Simulation summary

Ti<sub>6</sub>Co<sub>2</sub>Pt (space group Immm) by r²SCAN → closest Ti–Co contact distance 2.31 Å, closest Ti–Pt contact distance 2.60 Å
CaPtO<sub>3</sub> (space group P6<sub>3</sub>22) by r²SCAN → splitting of the top two valence bands 0.00 eV
Mg<sub>2</sub>PtGaO<sub>6</sub> (space group R3) by r²SCAN → elastic tensor component C<sub>15</sub> 13.7 GPa
ZrTi<sub>2</sub>Pd<sub>3</sub> (space group P4/mmm) by r²SCAN → Curie-Weiss temperature θ<sub>CW</sub> 274 K
KSc(SO<sub>4</sub>)<sub>2</sub> (space group C2/m) by r²SCAN → electron DOS mass m<sub>de</sub> 6.6 m0, effective density of states in the conduction band at room temperature 4.2e+20 cm^-3, gap to the next-higher conduction band 0.17 eV, effective mass of holes 3.9 m0, valence-band density-of-states effective mass 8.0 m0, effective density of states at the valence band edge at room temperature 5.7e+20 cm^-3
cristobalite-like germanium diselenide (space group I-42d), As dopant on a Se site (As<sub>Se</sub>) by r²SCAN+rVV10 with HSE06 band edges → PL FWHM (300 K, hole capture, initial charge -1) 0.27 eV
K<sub>3</sub>YAc<sub>2</sub>S<sub>6</sub> (space group C2/m) by HSE → computed energy gap 3.62 eV
Y<sub>4</sub>PdCu<sub>2</sub>Zn (space group R-3m) by r²SCAN (remark: metallic, and in good metals electrons carry most of the heat) → K/G 2.13, longitudinal sound velocity v<sub>L</sub> 4.44 km/s, transverse speed of sound 2.38 km/s, Debye velocity 2.66 km/s, Debye temperature 285 K, minimum lattice thermal conductivity κ<sub>min</sub> 0.66 W/(m K)